Calculated properties

BaMgMo2O8 (P-3m1) by DFT (r2SCAN) -> E_hull 19 meV per atom, atomization energy per atom 5.75 eV/atom, density 3.96 g/cm³
Ba3Y(BO3)3 (R-3), electrons by r2SCAN + SOC -> thermoelectric power at 600 K and a carrier density of 1e+18 cm⁻³ -707 μV K⁻¹, thermoelectric power at 600 K and a carrier density of 1e+19 cm⁻³ -508 μV K⁻¹, thermoelectric power at 600 K and a carrier density of 1e+20 cm⁻³ -312 μV K⁻¹, thermoelectric power at 600 K and a carrier density of 1e+21 cm⁻³ -128 μV K⁻¹
AgCuCdSiTe4 (I-4) by HSE06 + SOC -> Seebeck coefficient at zero doping and T = 600 K -418 μV K⁻¹, Seebeck coefficient at zero doping and T = 900 K -261 μV K⁻¹
CsGdCdTe3 (Cmcm) by r2SCAN+rVV10 -> magnetic moment per atom 0.0 μB per atom
Fm-3m LiF(100) on C2/c Y2MoO6(100) by r2SCAN+rVV10 with HSE06 band edges -> valence-band offset (LiF minus Y2MoO6) -3.01 eV, conduction-band offset (LiF minus Y2MoO6) 5.50 eV
Mg2PdZn5 (I4/mmm) by DFT (r2SCAN) -> real part of the dielectric function at 633 nm -25, imaginary permittivity ε″ at 633 nm 18
RuRhGa2 (Fm-3m), 99Ru Mössbauer spectrum by DFT (r2SCAN) -> Ru isomer shift δ (vs. Ru metal) -0.64 mm/s, nuclear quadrupole coupling constant of ruthenium 0.00 mm/s
Ba6PtN (P-31m) by r2SCAN+rVV10 -> total spin mag. moment incl. SO coupling 1.02 μB per formula unit